Computed values

At the DFT (PBEsol) level, ZrLi in Pm-3m (fixed ZrRu cell) shows an intrinsic resistivity at 300 K of 32.9 uOhm cm.
At the DFT (PBE) level, Li₇CuO₂(O₂)₄ in C2/m shows a volume of 9.0 Å^3/atom.
At the DFT (PBEsol) level, rock-salt PbTe in Fm-3m (remark: doubtful) shows a Grüneisen coefficient at a temperature of 300 K of 2.086. In the lab, it shows a Grüneisen parameter of 2.03 (rocksalt, temperature-independent value, diffraction).
At the DFT (PBE) level, Cs₃TeI in Pnma shows a volume of 72.2 Å^3/atom.